First-principles data

1. CoSmSi2 [Cmcm]: r2SCAN meta-GGA ε′(633 nm) 2.7, imaginary part of the dielectric function at 633 nm 11
2. CuPd(110)/Pd2Si(10−11) (Fe2P structure) stack: r2SCAN+rVV10 work of separation 2.94 J/m^2, work of adhesion (capped at twice the metal surface energy) 2.94 J/m^2, equilibrium wetting angle θeq 59 degrees, vertical distance across the interface 1.75 Å
3. NbRhTe5 [Cmcm]: r2SCAN+rVV10 Drude plasma energy ħΩ_p 3.02 eV, square root of the mean-square Fermi velocity 4.95 ×10⁵ m/s, ρ0 × λ 28.1 ×10⁻¹⁶ Ω m², lowest free-carrier plasma energy 1.92 eV, maximum Drude plasma frequency 4.07 eV, resistivity scaling figure of merit ρλ for the best axis 17.1 ×10⁻¹⁶ Ω m²
4. HfRbF5 [Cmce], Sr substituting for Rb: r2SCAN with HSE06 band edges (remark: further charges may be stable) number of unpaired electrons (q = +1) 0.00, number of unpaired electrons (q = 0) 1
5. SnB2S4 [Cccm], electrons: HSE06 + SOC S at carrier concentration 1e+18 cm⁻³ and T = 600 K -677 μV K⁻¹, S at carrier concentration 1e+19 cm⁻³ and T = 600 K -480 μV K⁻¹, S at carrier concentration 1e+20 cm⁻³ and T = 600 K -288 μV K⁻¹, S at carrier concentration 1e+21 cm⁻³ and T = 600 K -122 μV K⁻¹
6. U2PdS4 [Fdd2]: r2SCAN shifted to the HSE06 gap calculated E_onset − Eg 0.08 eV, threshold energy for direct absorption of 10 per micrometer 1.20 eV, direct absorption coefficient at 589 nm 22 per μm, ideal PCE at 0.5 μm absorber thickness (direct transitions only) 30.0 %
7. In2AlPSb2 [Cm]: GGA-PBEsol (remark: doubtful: the gap is so narrow that the bands may be inverted) me* 0.03 m_0
8. Cr5Mo3 [P4/mmm]: r2SCAN meta-GGA (remark: doubtful) electronic density of states near the Fermi level (within about 0.2 eV) 0.590 states/eV per atom
9. TaCr3Pt12 [P4/mmm]: r2SCAN meta-GGA modulus of rigidity (G) 96.2 GPa, Young modulus 255 GPa, Poisson's ratio 0.33, volumetric mass density 18.5 g cm⁻³, bulk modulus (K) 246 GPa, AU 0.23
10. Al4Au3MgY2 [P-4m2]: r2SCAN meta-GGA elastic stiffness C11 137 GPa, elastic stiffness C12 69.5 GPa, elastic stiffness C13 84.6 GPa, elastic stiffness C33 135 GPa, elastic stiffness C44 48.1 GPa, elastic stiffness C66 46.5 GPa
11. CsTbZnSe3 [Cmcm]: r2SCAN+rVV10 size of the Zn NMR quadrupolar coupling CQ 11.3 MHz, highest-frequency Zn NQR line 3.38 MHz
12. Mo3CaBa4O12 [Immm]: r2SCAN+U Pugh's ductility index (B/G) 1.68, longitudinal speed of sound 6.44 km/s, transverse acoustic velocity 3.71 km/s, mean acoustic wave velocity 4.12 km/s, Debye characteristic temperature 507 K, minimum lattice thermal conductivity 1.3 W/(m K)
13. YAgZn3 [Cmcm]: r2SCAN meta-GGA optical reflectivity R at 450 nm 40 %, optical reflectivity R at 550 nm 61 %, optical reflectivity R at 633 nm 73 %, optical reflectivity R at 650 nm 74 %
14. ThOSe [P4/nmm]: r2SCAN meta-GGA mean net atomic charge of Th from Bader analysis 2.54 e, mean net atomic charge of O from Bader analysis -1.37 e, mean net atomic charge of Se from Bader analysis -1.17 e
15. Tl2O [R-3m], sheet, 2 layers: rev-vdW-DF2 surface ionization potential 4.9 eV
16. Rb3In(IO3)6 [P-1]: r2SCAN meta-GGA elastic stiffness C45 4.6 GPa, elastic stiffness C46 0.1 GPa, elastic stiffness C56 -1.0 GPa
17. Li2O2 [C2/m]: r2SCAN meta-GGA net magnetization 0.0 μ_B/atom
18. Pd7Bi2 [P42/mnm]: r2SCAN meta-GGA unscreened Drude ħω_p 3.53 eV, smallest principal value of unscreened ħω_p 3.47 eV, Q_LSP (−ε′/ε″) at 633 nm 0.36, solar energy absorption of an opaque layer 36 %, luminous transmittance T_lum for a 10 nm thin film 23 %, spectral width of the indefinite-permittivity range 0.00 eV
19. Fe2AlSi [P4/mmm]: r2SCAN + SOC m_orb(Fe) for M ∥ c 0.013 μB, orbital moment μL of Fe for spins parallel to the a axis 0.013 μB
20. SrPbF6 [R-3], +4.5% shear strain between [1-100] and [11-20]: GGA-PBEsol calculated Eg 3.8 eV
21. TiPbS2 [R-3m]: HSE06 hybrid DFT calculated Eg 0.0 eV
22. Ba5Os2O9Br2 [P63/mmc]: r2SCAN meta-GGA mean atomic volume 21 Å^3/atom
23. W3Ir [Pm-3n]: GGA-PBEsol enthalpy of formation 0.0 eV per atom
24. Ti2FeIr2NiAl2 [P-4m2]: HSE06 hybrid DFT calculated Eg 0.0 eV